Calculated properties

Within a learned potential, harmonic, on a structure that the potential relaxed and DFT didn't, MgNiGe (Pnma) (element: Ge) is found to have a ratio of the lowest phonon gap's upper edge to its lower (1 if there is no gap) by a learned potential of 1, a zero-point energy by a learned potential of 34.6 meV per atom, a vibrational entropy at 298 K by a learned potential of 91.8 J/(mol K), a mean frequency of Ge's vibrations by a learned potential of 172 cm⁻¹ and a root-mean-square displacement of Ge along one axis at 298 K by a learned potential of 0.085 Å.

Within GGA-PBEsol, zircon-type YAsO4 is found to have a lowest optical phonon at the zone centre (negative if imaginary) of 85.03 cm⁻¹, a mean linear thermal expansion coefficient at 300 K of 3.917 10⁻⁶/K, a mean Grüneisen parameter at 300 K of 0.665, a heat capacity at constant pressure at 300 K of 111.66 J/(mol K) and an entropy at 298.15 K of 114.84 J/(mol K). When YAsO4 (I41/amd) is measured, the heat capacity is 120.75 J/(mol K) (single crystal, 298.15 K).

Within PET-OMAD, quasi-harmonic to first order, at constant pressure (on a structure that the potential relaxed and DFT didn't), NaHgSb (F-43m) is found to have a heat capacity at constant pressure at 300 K by a learned potential of 76.2 J/(mol K).

Within PET-OMAD-S (machine-learned potential), MgZnSe2 (P3m1) is found to have a lowest optical phonon at the zone centre (negative if imaginary) of 47.32 cm⁻¹, a mean linear thermal expansion coefficient at 300 K of 5.407 10⁻⁶/K, a thermal expansion coefficient across the c axis at 300 K of 7.720 10⁻⁶/K, a thermal expansion coefficient along the c axis at 300 K of 0.780 10⁻⁶/K, a mean Grüneisen parameter at 300 K of 0.537 and a heat capacity at constant pressure at 300 K of 93.64 J/(mol K).

Within PET-OMAD-S (machine-learned potential), WCu (P4/nmm) is found to have an entropy at 298.15 K of 70.18 J/(mol K).

Within PBEsol, harmonic, at constant volume, ThSbN (P4/nmm) is found to have a harmonic heat capacity at 298 K by PBEsol of 66.3 J/(mol K).

cubic GaN was studied in r²SCAN, harmonic, where its ratio of the lowest phonon gap's upper edge to its lower (1 if there is no gap) by r2SCAN equals 1.57, its top of the phonon spectrum by r2SCAN equals 735 cm⁻¹, its lowest optical phonon at Γ (negative if imaginary) by r2SCAN equals 546 cm⁻¹ and its harmonic heat capacity at 298 K by r2SCAN equals 34.8 J/(mol K). In experiments on GaN (P63mc), the heat capacity is 35.2 J/(mol K).

Within r²SCAN, harmonic, at constant volume, LaErAl4 (P6/mmm) is found to have a harmonic heat capacity at 298 K by r2SCAN of 137.4 J/(mol K).